DFT results

Q: What does r2SCAN+rVV10, from the optical spectrum give for Zr5Sn3 in P63/mcm?
A: The plasma frequency of the conduction electrons is 2.50 eV.